Computed values

| Formula | Symmetry | measured | Theory | Remark | Bulk elastic modulus [GPa] |
|---|---|---|---|---|---|
| orthorhombic Pd-Cu-In compound Pd3Cu2In | Cmmm, no. 65 | - | SevenNet-l3i5 (machine-learned potential) | doubtful: it relaxed to a cell whose proportions differ from the given one's by over 8% | 132 |
| helvite (Be3Mn4Si3O12S) | - | bulk modulus 111 GPa (helvite, single crystal, single-crystal compression) | vdW-DF-cx | - | 115 |
| rhombohedral bismuth manganese telluride (Bi2MnTe4) | R-3m, no. 166 | - | r²SCAN0 | - | 24 |
| SrPbTeO6 | P312 | - | DFT (PBEsol) | - | 86 |